Compound & Space group & Functional & E$_g$^PBE0 [eV] \\
\hline
Sr2SiB2O7 & P-421m & PBE0 & 7.71 \\